DFT results

chalcopyrite ZnGeP2 (space group I-42d), Al on Ge's site, in the growth that favours it most by r2SCAN with HSE06 band edges => formation energy with Fermi level in mid gap -0.13 eV
trigonal BaMg$_{5}$As$_{4}$ (space group P$\bar{3}$m1, trigonal), H at an interstitial site, in the growth that favours it most by r2SCAN with HSE06 band edges => formation energy with Fermi level in mid gap 1.28 eV
hexagonal Sr$_{3}$SbBO$_{3}$ (space group P6$_{3}$/mmc, hexagonal), Tb-for-Sr substitution, site 2b at 0 0 0.25, in the growth that favours it most by r2SCAN with HSE06 band edges (remark: further charges may be stable) => formation energy with Fermi level in mid gap 0.76 eV
monoclinic CaZrSi$_{2}$O$_{7}$ (space group C2, monoclinic), Zr-on-Si antisite defect, in the growth that favours it most by r2SCAN with HSE06 band edges => formation energy with Fermi level in mid gap 1.52 eV
monoclinic Cu$_{2}$MgSiSe$_{3}$S (space group Cm, monoclinic), Co-for-Mg substitution, in the growth that favours it most by r2SCAN with HSE06 band edges => formation energy with Fermi level in mid gap 0.38 eV
orthorhombic CuAuIn$_{2}$S$_{4}$ (space group Fmm2, orthorhombic), F-for-S substitution, site 8d at 0.22 0 0.86, in the growth that favours it most by r2SCAN with HSE06 band edges => formation energy with Fermi level in mid gap 0.86 eV
monoclinic SrCa$_{5}$S$_{6}$ (space group C2/m, monoclinic), F-for-S substitution, site 8j at 0.24 0.33 0.75, in the growth that favours it most by r2SCAN with HSE06 band edges => formation energy with Fermi level in mid gap -0.47 eV
rhombohedral La$_{6}$WO$_{12}$ (space group R$\bar{3}$, rhombohedral), O monovacancy, site 18f at 0.04 0.81 0.4, in the growth that favours it most by r2SCAN with HSE06 band edges (remark: further charges may be stable) => formation energy with Fermi level in mid gap -0.45 eV
chalcopyrite BeGeN$_{2}$, Ge-on-N antisite defect, in equilibrium with the phases into which the crystal would decompose by r2SCAN with HSE06 band edges => formation energy with Fermi level in mid gap 6.73 eV
OsSbSe (space group P21/c), S on Se's site, in the growth that favours it most by r2SCAN with HSE06 band edges (remark: further charges may be stable) => formation energy with Fermi level in mid gap 0.12 eV
monoclinic Mg$_{5}$ZnO$_{6}$ (space group C2/m, monoclinic), O monovacancy, site 8j at 0.25 0.17 0.25, in the growth that favours it most by r2SCAN with HSE06 band edges (remark: further charges may be stable) => formation energy with Fermi level in mid gap 2.80 eV
cubic boron arsenide (space group F$\bar{4}$3m, cubic), Li at an interstitial site, in the growth that favours it most by r2SCAN with HSE06 band edges => formation energy with Fermi level in mid gap 2.34 eV